We ran r2SCAN meta-GGA on Ho₅Pd₂In₄ [Pbam] and found that its shear modulus is 38.9 GPa, its Young's modulus is 99.5 GPa, its Poisson ratio is 0.28, its density is 9.50 g/cm³, its hydrostatic bulk modulus is 74.8 GPa and its universal anisotropy index is 0.39. We ran r²SCAN+rVV10 on Ba₅SnBi₂ [Pnma] and found that its shear modulus is 14.0 GPa, its Young's modulus is 34.7 GPa, its Poisson ratio is 0.24, its density is 5.79 g/cm³, its hydrostatic bulk modulus is 21.5 GPa and its universal anisotropy index is 0.50. We ran r2SCAN meta-GGA on Pr3OsO7 [Cmcm] and found that its shear modulus is 71.5 GPa, its Young's modulus is 183 GPa, its Poisson ratio is 0.28, its density is 7.63 g/cm³, its hydrostatic bulk modulus is 129 GPa and its universal anisotropy index is 0.46. We ran r2SCAN meta-GGA on YZnSn2 [P4/mmm] and found that its shear modulus is 22.7 GPa, its Young's modulus is 61.1 GPa, its Poisson ratio is 0.35, its density is 7.03 g/cm³, its hydrostatic bulk modulus is 66.4 GPa and its universal anisotropy index is 0.50. We ran r2SCAN meta-GGA on CeNiZn [P-62m] and found that its shear modulus is 31.2 GPa, its Young's modulus is 83.5 GPa, its Poisson ratio is 0.34, its density is 8.12 g/cm³, its hydrostatic bulk modulus is 84.8 GPa and its universal anisotropy index is 0.82. When V₂MoO₈ [C2/m] is calculated with r²SCAN+rVV10, the shear modulus is 82 GPa and the Young's modulus is 212 GPa. When Ba₂RuZn₄ [I4/mmm] is calculated with r2SCAN meta-GGA, the shear modulus is 12.0 GPa, the Young's modulus is 32.4 GPa, the Poisson ratio is 0.36, the density is 5.23 g/cm³, the hydrostatic bulk modulus is 36.5 GPa and the universal anisotropy index is 3.0. When SiAs₄Se₈ [P-4] is calculated with r²SCAN+rVV10, the shear modulus is 9 GPa and the Young's modulus is 22 GPa.